{"formula": "monoclinic La2 Lu1 O6 Y1", "sg": "Pm", "case": "-2.4% uniaxial strain along [010]", "xc": "DFT-PBE", "longest Y–neighbour distance in the first coordination sphere [Å]": 2.749, "average transverse strain [%]": 1.061}
{"formula": "monoclinic Al4 Ga1 N6 Y1", "sg": "Cm", "case": "-0.5% biaxial strain in the (001) plane", "xc": "DFT-PBE", "longest Y–neighbour distance in the first coordination sphere [Å]": 2.303, "perpendicular strain ε⊥ along the (001) normal [%]": 0.356}